r²SCAN run on Ca3Rh4Ge4 (space group I-43m) finished: unit cell volume (22 atoms) = 432.3 Å³
r²SCAN run on Ru₂Ir (space group P-6m2, hexagonal) finished: unit cell volume = 82.36 Å³, number of atoms in the cell = 6
r²SCAN run on AuCrSe₂ (space group R-3m, rhombohedral) finished: unit cell volume (hexagonal axes) = 269.9 Å³, number of atoms in the cell = 12
PET-OMAD-S (machine-learned potential) run on PbSnSeTe (space group R3m, rhombohedral) finished: unit cell volume (hexagonal axes) = 356.7 Å³, number of formula units Z = 3, volume per atom = 29.73 Å³
MACE-MPA-0 (machine-learned potential) run on ZnCdNb₂O₇ (space group Imma, orthorhombic) finished: unit cell volume = 575.9 Å³, number of atoms in the cell = 44
GGA-PBEsol run on BaPd₂Ga (space group P6₃/mmc, hexagonal) finished: unit cell volume = 183.0 Å³, number of atoms in the cell = 8, volume per atom = 22.88 Å³
r²SCAN run on Y₅Ru₂O₁₂ (space group C2/m, monoclinic) finished: unit cell volume = 497.4 Å³, number of atoms in the cell = 38, volume per atom = 13.09 Å³
r²SCAN run on Zr₃PbO₈ (space group P-43m, cubic) finished: unit cell volume = 138.5 Å³, number of atoms in the cell = 12
SevenNet-l3i5 (machine-learned potential) run on TaNi₃ (space group Pmmn, orthorhombic) finished: unit cell volume (8 atoms) = 98.46 Å³, volume per atom = 12.31 Å³
MACE-MPA-0 (machine-learned potential) run on Zn₂InAl₃O₈ (space group Cm, monoclinic) finished: unit cell volume = 302.6 Å³, number of formula units Z = 2
r²SCAN run on Sc₄BiPSe₂ (space group P2/m, monoclinic) finished: unit cell volume (Z = 1) = 173.4 Å³, volume per atom = 21.68 Å³
r²SCAN run on NiRh2IrAl4 (space group R-3m) finished: unit cell volume (hexagonal axes, 24 atoms) = 312.5 Å³
PET-OMat-S (machine-learned potential) run on TiW₂TaC₄ (space group P2/m, monoclinic) finished: unit cell volume = 84.79 Å³, number of atoms in the cell = 8
r2SCAN+rVV10 run on AgSnSb₃Te₃ (space group R3m, rhombohedral) finished: unit cell volume (hexagonal axes, Z = 3) = 694.8 Å³, volume per atom = 28.95 Å³
r²SCAN run on LiY₂Rh₃ (space group R-3m, rhombohedral) finished: unit cell volume (hexagonal axes) = 311.6 Å³, number of atoms in the cell = 18
HISS run on Pd₆Cd (space group R-3, rhombohedral) finished: unit cell volume (hexagonal axes, 21 atoms) = 327.3 Å³, volume per atom = 15.58 Å³